Computed values

Mn3Fe5O12 (R-3, rhombohedral) was studied in r2SCAN+U, where its density equals 5.01 g/cm3 and its ΔE vs. competing phases equals 20 meV per atom.